Simulation summary

At the hybrid DFT (HSE06) level, Mo6Ta (space group R-3, No. 148) shows an electronic DOS in a window of about ±0.4 eV centered on the Fermi energy of 0.407 states/eV per atom.